{"compound": "Sr₂PtNiO₆", "space_group": "No. 148", "method": "GGA-PBEsol", "density of states within about 0.2 eV of the Fermi level [states/eV per atom]": 0.634}
{"compound": "CrB-type YSi", "method": "HSE06 hybrid DFT", "density of states within about 0.2 eV of the Fermi level [states/eV per atom]": 0.397, "mean Fermi velocity [10⁵ m/s]": 5.938}
{"compound": "Ta₅AgIn₄", "space_group": "No. 123", "method": "DFT-LDA", "density of states within about 0.2 eV of the Fermi level [states/eV per atom]": 0.587}
{"compound": "TaPt₃", "space_group": "No. 225", "method": "r2SCAN+SOC", "density of states within about 0.2 eV of the Fermi level [states/eV per atom]": 0.657, "mean Fermi velocity [10⁵ m/s]": 4.550}
{"compound": "CoNiAl₂", "space_group": "No. 51", "system": "lattice fixed to that of RhNiAl₂", "method": "DFT-LDA", "density of states within about 0.2 eV of the Fermi level [states/eV per atom]": 0.632}
{"compound": "SnCGeSi₅", "space_group": "No. 25", "system": "+6.75% [001]/[010] shear strain", "method": "r2SCAN+D3(BJ)", "density of states within about 0.2 eV of the Fermi level [states/eV per atom]": 0.068}
{"compound": "michenerite (PdBiTe)", "system": "(001) slab, d_slab = 10.0 Å", "method": "GGA-PBEsol", "density of states within about 0.2 eV of the Fermi level [states/eV per atom]": 0.423}
{"compound": "Hf₂Si₃C₄Ge", "space_group": "No. 160", "system": "pressure: 6 GPa", "method": "optB88-vdW", "density of states within about 0.2 eV of the Fermi level [states/eV per atom]": 0.290}
{"compound": "Mg₆BiSbN", "space_group": "No. 216", "method": "LAK", "density of states within about 0.2 eV of the Fermi level [states/eV per atom]": 0.432}
{"compound": "YNi₂B₂", "space_group": "No. 70", "system": "-1% [001] uniaxial strain", "method": "HSE06 hybrid DFT", "density of states within about 0.2 eV of the Fermi level [states/eV per atom]": 0.334, "energy relative to the unstrained cell [meV/atom]": 0.547, "uniaxial stress, positive in tension [GPa]": -1.503}
{"compound": "AgCu₂Cl₄", "space_group": "No. 111", "system": "pressure: 1 GPa", "method": "GGA-PBEsol", "density of states within about 0.2 eV of the Fermi level [states/eV per atom]": 1.007}
{"compound": "V₄MnRu", "space_group": "No. 123", "system": "+4.5% [100]/[001] shear strain", "method": "mTASK", "density of states within about 0.2 eV of the Fermi level [states/eV per atom]": 0.528}
{"compound": "Sr₂Mg₂Pt₂Si₃Ge", "space_group": "No. 5", "method": "GGA-PBEsol", "remark": "doubtful", "density of states within about 0.2 eV of the Fermi level [states/eV per atom]": 0.375}
{"compound": "Ba₂Li₃Al", "space_group": "No. 8", "system": "lattice fixed to that of Ba₂Zn₃Al", "method": "PBEsol+D3(BJ)", "remark": "doubtful: the average over energy may be far from the value at the Fermi level itself, and can even change the other way", "density of states within about 0.2 eV of the Fermi level [states/eV per atom]": 0.657}
{"compound": "LuAgSn", "space_group": "No. 186", "method": "HSE12", "density of states within about 0.2 eV of the Fermi level [states/eV per atom]": 0.099}
{"compound": "Hf₂Ge", "space_group": "No. 140", "system": "-0.5% [110] uniaxial strain", "method": "DFT-LDA", "density of states within about 0.2 eV of the Fermi level [states/eV per atom]": 0.404, "energy relative to the unstrained cell [meV/atom]": 0.344, "uniaxial stress, positive in tension [GPa]": -1.142}
{"compound": "HfRuRh₂B", "space_group": "No. 123", "method": "HSE06 hybrid DFT", "density of states within about 0.2 eV of the Fermi level [states/eV per atom]": 0.446}
{"compound": "NbMoS4", "space_group": "Amm2", "method": "optB88-vdW", "density of states within about 0.2 eV of the Fermi level [states/eV per atom]": 0.544}
{"compound": "CoNi₄Al₅", "space_group": "No. 156", "system": "pressure: 2 GPa", "method": "GGA-PBEsol", "density of states within about 0.2 eV of the Fermi level [states/eV per atom]": 0.688, "spin polarisation near the Fermi level [%]": -21.62, "largest spin moment on one atom [μB]": 1.081}
{"compound": "Ni₂CuIn", "space_group": "No. 123", "system": "lattice fixed to that of Pd₂CuIn", "method": "OFR2", "density of states within about 0.2 eV of the Fermi level [states/eV per atom]": 0.449, "mean Fermi velocity [10⁵ m/s]": 3.647, "largest spin moment on one atom [μB]": 0.000}
{"compound": "TiFePb2O6", "space_group": "Fm-3m", "method": "r2SCAN meta-GGA", "density of states within about 0.2 eV of the Fermi level [states/eV per atom]": 0.162, "spin polarisation near the Fermi level [%]": 93.58, "largest spin moment on one atom [μB]": 3.434}
{"compound": "La₂Au₆In", "space_group": "No. 225", "method": "HSE06 hybrid DFT", "remark": "doubtful", "density of states within about 0.2 eV of the Fermi level [states/eV per atom]": 0.411}
{"compound": "Y₃Au₂Ga", "space_group": "No. 123", "system": "+1.5% [100] uniaxial strain, lateral dimensions fixed", "method": "r2SCAN+SOC", "density of states within about 0.2 eV of the Fermi level [states/eV per atom]": 0.529, "energy relative to the unstrained cell [meV/atom]": 2.020, "uniaxial stress, positive in tension [GPa]": 1.712}
{"compound": "TiNi2Cu", "space_group": "Pmmn", "system": "(100) surface, 4.2 Å film", "method": "GGA-PBEsol", "density of states within about 0.2 eV of the Fermi level [states/eV per atom]": 0.715}